We ran optPBE-vdW on Ga2 In2 P1 Sb3 (space group R3̄m) and found that its cell volume (hexagonal axes) is 607.5 Å³ and its number of atoms in the cell is 24. We ran r2SCAN+rVV10 on Ca1 F6 Ge1 (space group R3̄) and found that its cell volume (hexagonal axes, Z = 3) is 319.4 Å³.